Simulation summary

[r²SCAN+rVV10] cubic CoSi2(111)/rhombohedral RbLuO2(10-14) interface: shortest distance across = 1.70 Å, interface dipole = 3.27 eV
[r²SCAN+rVV10] fcc Al(100)/cubic PbTiO3(100) interface: shortest distance across = 1.89 Å, interface dipole = 0.496 eV
[r²SCAN+rVV10] cubic MgAl2O4(100)/trigonal CaCd2Sb2(0001) interface: shortest distance across = 2.17 Å
[r²SCAN+rVV10] δ-NbN(100)/tetragonal Ga2AsP(100) [zincblende (110)] interface: shortest distance across = 2.56 Å, interface dipole = -1.84 eV